r²SCAN predicts that La₂Ir₃CuSi₄ in P4̄m2 has a La 5d orbital occupancy per atom of 2.3, a La 5d-band center vs. EF (occupied states) of -2.92 eV, a La 4f orbital occupancy per atom of 0.2, a La 4f-band center vs. EF (occupied states) of -2.09 eV, an Ir 5d orbital occupancy per atom of 8.1 and an Ir 5d-band center vs. EF (occupied states) of -3.14 eV.
r²SCAN predicts that InBO₂ in P4₁ has an O 2p orbital occupancy per atom of 4.9 and a barycentre of the filled part of the O 2p band referenced to the valence band edge Ev of -5.08 eV.
r²SCAN gives La₂Pt₄AgAl₃ in P4̄m2 an Ag 4d orbital occupancy per atom of 9.8, an Ag 4d-band center vs. EF (occupied states) of -5.19 eV, an Al 3p orbital occupancy per atom of 2.1 and an Al 3p-band center vs. EF (occupied states) of -3.35 eV.
r2SCAN+rVV10 predicts that C₁₂H₂₅Cl₃CuN₄ in R3 has a C 2p orbital occupancy per atom of 2.9, a barycentre of the filled part of the C 2p band referenced to the valence band edge Ev of -5.69 eV, a Cl 3p orbital occupancy per atom of 5.7 and a barycentre of the filled part of the Cl 3p band referenced to the valence band edge Ev of -1.61 eV.
r²SCAN predicts that LaPd6Ge4 in P-6m2 has a Ge 4s orbital occupancy per atom of 1.4, a Ge 4s-band center vs. EF (occupied states) of -9.26 eV, a Ge 4p orbital occupancy per atom of 2.7 and a Ge 4p-band center vs. EF (occupied states) of -3.94 eV.
r²SCAN gives Sc₃FeAl₃Si₂ in P6̄2m a Sc 3d orbital occupancy per atom of 1.9, a Sc 3d-band center vs. EF (occupied states) of -2.12 eV, a Fe 3d orbital occupancy per atom of 7.0, a Fe 3d-band center vs. EF (occupied states) of -1.77 eV, an Al 3p orbital occupancy per atom of 2.4 and an Al 3p-band center vs. EF (occupied states) of -3.60 eV.
r²SCAN gives Ta₃WMo₄ in P4/mmm a Ta 5d orbital occupancy per atom of 3.9, a Ta 5d-band center vs. EF (occupied states) of -2.18 eV, a W 5d orbital occupancy per atom of 4.8, a W 5d-band center vs. EF (occupied states) of -2.68 eV, a Mo 4d orbital occupancy per atom of 5.3 and a Mo 4d-band center vs. EF (occupied states) of -2.23 eV.
r²SCAN predicts that Ti₂PTe in R3m has a Ti 3d orbital occupancy per atom of 3.1, a Ti 3d-band center vs. EF (occupied states) of -2.57 eV, a P 3p orbital occupancy per atom of 3.8, a P 3p-band center vs. EF (occupied states) of -4.46 eV, a Te 5s orbital occupancy per atom of 1.7 and a Te 5s-band center vs. EF (occupied states) of -12.65 eV.
r²SCAN predicts that Sn in Fm-3m has a Sn 5s orbital occupancy per atom of 1.7, a Sn 5s-band center vs. EF (occupied states) of -6.49 eV, a Sn 5p orbital occupancy per atom of 2.2 and a Sn 5p-band center vs. EF (occupied states) of -3.42 eV.
r²SCAN predicts that Y₃Au₄In₂ in Amm2 has an In 5p orbital occupancy per atom of 2.4 and an In 5p-band center vs. EF (occupied states) of -2.79 eV.
r2SCAN+rVV10 predicts that VSI in P21/m has a V 3d orbital occupancy per atom of 3.7, a V 3d-band center vs. EF (occupied states) of -1.91 eV, a S 3p orbital occupancy per atom of 4.6, a S 3p-band center vs. EF (occupied states) of -3.80 eV, an I 5p orbital occupancy per atom of 5.3 and an I 5p-band center vs. EF (occupied states) of -2.31 eV.
r2SCAN+rVV10 predicts that C₆H₁₂Cl₄N₂O₂Sn in P1̄ has a Sn 5p orbital occupancy per atom of 1.2, a barycentre of the filled part of the Sn 5p band referenced to the valence band edge Ev of -3.39 eV, a C 2p orbital occupancy per atom of 2.7, a barycentre of the filled part of the C 2p band referenced to the valence band edge Ev of -4.56 eV, an O 2p orbital occupancy per atom of 4.7 and a barycentre of the filled part of the O 2p band referenced to the valence band edge Ev of -3.49 eV.
r²SCAN gives La₈IrAl₂ in C2/m a La 5d orbital occupancy per atom of 2.3, a La 5d-band center vs. EF (occupied states) of -1.44 eV, a La 4f orbital occupancy per atom of 0.2, a La 4f-band center vs. EF (occupied states) of -1.18 eV, an Ir 5d orbital occupancy per atom of 7.9 and an Ir 5d-band center vs. EF (occupied states) of -2.84 eV.
r²SCAN predicts that Hf₆CrAs₂ in P6̄2m has an As 4p orbital occupancy per atom of 3.7 and an As 4p-band center vs. EF (occupied states) of -4.15 eV.
r²SCAN gives KYGe₂O₆ in C2/c a K 3p orbital occupancy per atom of 6.0, a barycentre of the filled part of the K 3p band referenced to the valence band edge Ev of -10.78 eV, an Y 4d orbital occupancy per atom of 1.2, a barycentre of the filled part of the Y 4d band referenced to the valence band edge Ev of -2.28 eV, a Ge 4s orbital occupancy per atom of 0.6 and a barycentre of the filled part of the Ge 4s band referenced to the valence band edge Ev of -6.85 eV.
r2SCAN+rVV10 gives RbAgZrSe₂S in P2₁/m a Rb 4p orbital occupancy per atom of 6.0, a barycentre of the filled part of the Rb 4p band referenced to the valence band edge Ev of -11.17 eV, an Ag 4d orbital occupancy per atom of 9.8, a barycentre of the filled part of the Ag 4d band referenced to the valence band edge Ev of -4.31 eV, a Zr 4d orbital occupancy per atom of 2.6 and a Se 4p orbital occupancy per atom of 4.8.
r2SCAN+U predicts that Rb2NiPdCl6 in Fm-3m has a Cl 3p orbital occupancy per atom of 5.6 and a barycentre of the filled part of the Cl 3p band referenced to the valence band edge Ev of -2.11 eV.
r²SCAN gives CaRhIr₂Ga₄ in R3̄m a Ga 4p orbital occupancy per atom of 2.2 and a Ga 4p-band center vs. EF (occupied states) of -4.04 eV.
r2SCAN+rVV10 gives C₁₆H₁₂N₂NiO₈S₄ in P1̄ a N 2p orbital occupancy per atom of 3.0, a barycentre of the filled part of the N 2p band referenced to the valence band edge Ev of -7.48 eV, a H 1s orbital occupancy per atom of 0.5, a barycentre of the filled part of the H 1s band referenced to the valence band edge Ev of -7.54 eV, a Ni 3d orbital occupancy per atom of 8.8 and a barycentre of the filled part of the Ni 3d band referenced to the valence band edge Ev of -1.06 eV.
r²SCAN gives Ag₃BO₃ in R32 an Ag 4d orbital occupancy per atom of 9.8, an Ag 4d-band center vs. EF (occupied states) of -2.75 eV, a B 2p orbital occupancy per atom of 1.0, a B 2p-band center vs. EF (occupied states) of -5.16 eV, an O 2p orbital occupancy per atom of 5.0 and an O 2p-band center vs. EF (occupied states) of -3.75 eV.
r²SCAN predicts that SnGe in P63mc has a Ge 4p orbital occupancy per atom of 2.9 and a Ge 4p-band center vs. EF (occupied states) of -3.33 eV.
r²SCAN gives Heusler YAu₂In in Fm3̄m an Y 4d orbital occupancy per atom of 2.3, an Y 4d-band center vs. EF (occupied states) of -2.95 eV, an Au 5d orbital occupancy per atom of 9.6, an Au 5d-band center vs. EF (occupied states) of -4.84 eV, an In 5s orbital occupancy per atom of 1.3 and an In 5s-band center vs. EF (occupied states) of -5.92 eV.
r2SCAN+U gives Pu₃Br₃F₅ in P6̄2m a F 2p orbital occupancy per atom of 5.5 and a F 2p-band center vs. EF (occupied states) of -7.53 eV.
r2SCAN+rVV10 predicts that YBiOS₂ in P4/nmm has an O 2p orbital occupancy per atom of 4.9, a barycentre of the filled part of the O 2p band referenced to the valence band edge Ev of -2.81 eV, a S 3p orbital occupancy per atom of 4.7 and a barycentre of the filled part of the S 3p band referenced to the valence band edge Ev of -2.36 eV.